1. Eu4Te3 in R-3m: r2SCAN+rVV10 unit cell volume (hexagonal axes) 768.4 Å³, number of formula units Z 3, volume per atom 36.59 Å³
2. Fe₅Co₆Al intermetallic in #12: r²SCAN unit cell volume 274.9 Å³, number of atoms in the cell 24
3. SnY₄PTe₂ in #74: r²SCAN unit cell volume 901.0 Å³, number of formula units Z 4
4. PbGe3SSeTe2 in Pmm2: SevenNet-l3i5 (machine-learned potential) cell volume V 220.1 Å³, number of atoms in the cell 8
5. C6H18N8O6S2 in P-1: r2SCAN+D3(BJ) (remark: doubtful: the cell isn't fully relaxed) unit cell volume 357.5 Å³, number of atoms in the cell 40
6. Pd2Pt6Si in Immm: PET-MAD-S 1.6 (machine-learned potential) volume of the conventional unit cell (Z = 2) 268.1 Å³
7. Ga2AlSb3 in Cm: GGA-PBEsol unit cell volume 691.8 Å³, number of formula units Z 4, volume per atom 28.83 Å³
8. GaAgSeS in #9: r2SCAN+rVV10 volume of the unit cell (Z = 4) 363.5 Å³
9. Cs2AgBiCl6 double perovskite in Fm-3m: SCAN+rVV10 volume of the conventional unit cell 1227 Å³, number of formula units Z 4
10. YScSiS in Cmcm: r²SCAN volume of the conventional unit cell (16 atoms) 314.2 Å³
11. sodium nickel palladium selenide (Na₂Ni₂PdSe₄) in #12: r2SCAN+rVV10 volume of the unit cell (Z = 2) 372.9 Å³
12. cesium zinc aluminum telluride (CsZn₂AlTe₄) in #20: HSEsol volume of the conventional unit cell 1021 Å³, number of formula units Z 4, volume per atom 31.91 Å³
13. Sc6MnAs2 in P-62m: r²SCAN unit-cell volume 178.0 Å³, number of atoms in the cell 9
14. copper tantalum oxide (CuTaO₃) in #167: vdW-DF-C09 volume of the conventional unit cell (hexagonal axes) 330.3 Å³, number of atoms in the cell 30
15. Zr₃CN₂ in #194: GGA-PBEsol unit cell volume 145.5 Å³, number of formula units Z 2
16. PdRhIn2 in P4/mmm: vdW-DF-cx unit cell volume 68.39 Å³, number of atoms in the cell 4
17. VTaNb₄C₂N₄ in #8: MACE-MPA-0 (machine-learned potential) volume of the unit cell (Z = 2) 260.0 Å³, volume per atom 10.83 Å³
18. Os2Co3Ge in P-3m1: SCAN (remark: doubtful) volume of the unit cell (Z = 1) 73.04 Å³
19. O3-VNaS₂ in #166: r²SCAN volume of the unit cell (hexagonal axes) 215.8 Å³, number of atoms in the cell 12
20. ordered In₀.₅Ga₁.₅O₃ in #148: GGA-PBEsol unit cell volume (hexagonal axes, 60 atoms) 627.8 Å³
21. Ti₈Si₅Ge₃ in #8: MACE-MPA-0 (machine-learned potential) unit cell volume 488.5 Å³, number of formula units Z 2, volume per atom 15.27 Å³
22. ordered Si₀.₅Sn₀.₅ in #166: GGA-PBE volume of the unit cell (hexagonal axes) 333.5 Å³, number of atoms in the cell 12
23. MoTe₃O₁₂ in #4: r2SCAN+rVV10 unit cell volume (32 atoms) 392.6 Å³, volume per atom 12.27 Å³
24. magnesium tin oxide (Mg₆Sn₇O₂₀) in #2: r²SCAN cell volume V (33 atoms) 377.5 Å³